First-principles data

| formula | symmetry | theory | result |
|---|---|---|---|
| Pd₄SiP | No. 62 | DFT-r2SCAN | ωp 3.25 eV; r.m.s. Fermi speed 3.97 ×10⁵ m/s; λ × ρ0 21.2 ×10⁻¹⁶ Ω m²; min. plasma freq. 2.91 eV; maximum plasma energy ħω_p 3.54 eV; ρλ along the most favorable axis 17.3 ×10⁻¹⁶ Ω m² |
| La₂Ir₅Zn₅ | No. 47 | DFT-r2SCAN | ωp 4.44 eV; r.m.s. Fermi speed 4.65 ×10⁵ m/s; λ × ρ0 13.1 ×10⁻¹⁶ Ω m²; min. plasma freq. 2.92 eV; maximum plasma energy ħω_p 6.16 eV; ρλ along the most favorable axis 7.56 ×10⁻¹⁶ Ω m² |
| ScZr₂Sn | No. 123 | DFT-r2SCAN | ωp 3.40 eV; r.m.s. Fermi speed 2.95 ×10⁵ m/s; λ × ρ0 13.7 ×10⁻¹⁶ Ω m²; min. plasma freq. 3.29 eV; maximum plasma energy ħω_p 3.46 eV; ρλ along the most favorable axis 13.3 ×10⁻¹⁶ Ω m² |
| SrCu₁₀In | No. 47 | DFT-r2SCAN | ωp 5.38 eV; r.m.s. Fermi speed 7.05 ×10⁵ m/s; λ × ρ0 12.7 ×10⁻¹⁶ Ω m²; min. plasma freq. 4.98 eV; maximum plasma energy ħω_p 5.92 eV; ρλ along the most favorable axis 10.8 ×10⁻¹⁶ Ω m² |
| La₂Mo₂N₅ | No. 123 | DFT-r2SCAN | ωp 4.03 eV; r.m.s. Fermi speed 5.90 ×10⁵ m/s; λ × ρ0 18.9 ×10⁻¹⁶ Ω m²; min. plasma freq. 2.88 eV; maximum plasma energy ħω_p 4.50 eV; ρλ along the most favorable axis 15.9 ×10⁻¹⁶ Ω m² |
| ZrPt₅Au₂ | No. 69 | DFT-r2SCAN | ωp 3.24 eV; r.m.s. Fermi speed 4.05 ×10⁵ m/s; λ × ρ0 20.7 ×10⁻¹⁶ Ω m²; min. plasma freq. 2.62 eV; maximum plasma energy ħω_p 3.65 eV; ρλ along the most favorable axis 17.8 ×10⁻¹⁶ Ω m² |
| Ag2Zn9Ga | P4/mmm | DFT-r2SCAN | ωp 8.51 eV; r.m.s. Fermi speed 11.8 ×10⁵ m/s; λ × ρ0 8.51 ×10⁻¹⁶ Ω m²; min. plasma freq. 7.26 eV; maximum plasma energy ħω_p 9.07 eV; ρλ along the most favorable axis 7.64 ×10⁻¹⁶ Ω m² |
| Ba₂InGe | No. 38 | DFT-r2SCAN | ωp 1.79 eV; r.m.s. Fermi speed 3.23 ×10⁵ m/s; λ × ρ0 55.3 ×10⁻¹⁶ Ω m²; min. plasma freq. 0.76 eV; maximum plasma energy ħω_p 2.33 eV; ρλ along the most favorable axis 35.1 ×10⁻¹⁶ Ω m² |
| Sr₃Zn₂ | No. 167 | DFT-r2SCAN | ωp 2.06 eV; r.m.s. Fermi speed 3.36 ×10⁵ m/s; λ × ρ0 42.6 ×10⁻¹⁶ Ω m²; min. plasma freq. 1.79 eV; maximum plasma energy ħω_p 2.52 eV; ρλ along the most favorable axis 30.3 ×10⁻¹⁶ Ω m² |
| Nb₁₂CuSn₃ | No. 47 | DFT-r2SCAN | ωp 2.60 eV; r.m.s. Fermi speed 1.96 ×10⁵ m/s; λ × ρ0 15.5 ×10⁻¹⁶ Ω m²; min. plasma freq. 2.44 eV; maximum plasma energy ħω_p 2.79 eV; ρλ along the most favorable axis 14.1 ×10⁻¹⁶ Ω m² |
| La₂Rh₅Cu₂Sb | No. 127 | DFT-r2SCAN | ωp 3.02 eV; r.m.s. Fermi speed 2.93 ×10⁵ m/s; λ × ρ0 17.9 ×10⁻¹⁶ Ω m²; min. plasma freq. 2.63 eV; maximum plasma energy ħω_p 3.67 eV; ρλ along the most favorable axis 12.9 ×10⁻¹⁶ Ω m² |
| FrPtTl | C2/m | DFT-r2SCAN | ωp 2.39 eV; r.m.s. Fermi speed 4.02 ×10⁵ m/s; λ × ρ0 37.2 ×10⁻¹⁶ Ω m²; min. plasma freq. 1.95 eV; maximum plasma energy ħω_p 2.84 eV; ρλ along the most favorable axis 27.2 ×10⁻¹⁶ Ω m² |
| CuCo5S8 | F-43m | DFT-r2SCAN | ωp 1.77 eV; r.m.s. Fermi speed 2.41 ×10⁵ m/s; λ × ρ0 40.7 ×10⁻¹⁶ Ω m²; spin polarization of the current 100 % |
| ruthenium monoboride | No. 194 | DFT-r2SCAN | ωp 5.71 eV; r.m.s. Fermi speed 7.32 ×10⁵ m/s; λ × ρ0 11.1 ×10⁻¹⁶ Ω m²; min. plasma freq. 2.90 eV; maximum plasma energy ħω_p 6.69 eV; ρλ along the most favorable axis 8.09 ×10⁻¹⁶ Ω m² |
| YbTi₂Al₂₀ | No. 227 | DFT-r2SCAN | ωp 2.77 eV; r.m.s. Fermi speed 3.65 ×10⁵ m/s; λ × ρ0 26.8 ×10⁻¹⁶ Ω m² |
| Rb₂Mo₃As₃ | No. 187 | r2SCAN+rVV10 | ωp 1.57 eV; r.m.s. Fermi speed 2.76 ×10⁵ m/s; λ × ρ0 63.9 ×10⁻¹⁶ Ω m²; min. plasma freq. 0.66 eV; maximum plasma energy ħω_p 2.56 eV; ρλ along the most favorable axis 27.2 ×10⁻¹⁶ Ω m² |
| La₃Ni₃Sb₄ | No. 220 | DFT-r2SCAN | ωp 1.32 eV; r.m.s. Fermi speed 1.32 ×10⁵ m/s; λ × ρ0 43.7 ×10⁻¹⁶ Ω m² |
| Ta₂V₄C₃As₃ | No. 15 | DFT-r2SCAN | ωp 2.37 eV; r.m.s. Fermi speed 2.45 ×10⁵ m/s; λ × ρ0 22.4 ×10⁻¹⁶ Ω m²; min. plasma freq. 2.25 eV; maximum plasma energy ħω_p 2.43 eV; ρλ along the most favorable axis 20.2 ×10⁻¹⁶ Ω m² |
| NiRhIn2 | P4/mmm | DFT-r2SCAN | ωp 5.23 eV; r.m.s. Fermi speed 5.77 ×10⁵ m/s; λ × ρ0 11.2 ×10⁻¹⁶ Ω m²; min. plasma freq. 5.07 eV; maximum plasma energy ħω_p 5.54 eV; ρλ along the most favorable axis 9.20 ×10⁻¹⁶ Ω m² |
| VNi₇Sb₂As₂ | No. 139 | DFT-r2SCAN | ωp 3.97 eV; r.m.s. Fermi speed 4.02 ×10⁵ m/s; λ × ρ0 14.8 ×10⁻¹⁶ Ω m²; min. plasma freq. 1.36 eV; maximum plasma energy ħω_p 4.76 eV; ρλ along the most favorable axis 10.5 ×10⁻¹⁶ Ω m² |
| ErRu₂Ge₂ | No. 139 | DFT-r2SCAN | ωp 4.37 eV; r.m.s. Fermi speed 5.58 ×10⁵ m/s; λ × ρ0 15.0 ×10⁻¹⁶ Ω m²; min. plasma freq. 3.82 eV; maximum plasma energy ħω_p 5.31 eV; ρλ along the most favorable axis 10.6 ×10⁻¹⁶ Ω m² |
| Hf₆NiGe₂ | No. 189 | DFT-r2SCAN | ωp 3.52 eV; r.m.s. Fermi speed 3.52 ×10⁵ m/s; λ × ρ0 14.4 ×10⁻¹⁶ Ω m²; min. plasma freq. 2.12 eV; maximum plasma energy ħω_p 5.32 eV; ρλ along the most favorable axis 6.45 ×10⁻¹⁶ Ω m² |
| Ca3Pt7Si2 | R-3m | DFT-r2SCAN | ωp 4.63 eV; r.m.s. Fermi speed 6.88 ×10⁵ m/s; λ × ρ0 16.7 ×10⁻¹⁶ Ω m²; min. plasma freq. 3.51 eV; maximum plasma energy ħω_p 6.29 eV; ρλ along the most favorable axis 9.63 ×10⁻¹⁶ Ω m² |
| NiPt9Al2 | P4/mmm | DFT-r2SCAN | ωp 4.49 eV; r.m.s. Fermi speed 3.51 ×10⁵ m/s; λ × ρ0 9.60 ×10⁻¹⁶ Ω m²; min. plasma freq. 3.85 eV; maximum plasma energy ħω_p 4.77 eV; ρλ along the most favorable axis 8.52 ×10⁻¹⁶ Ω m² |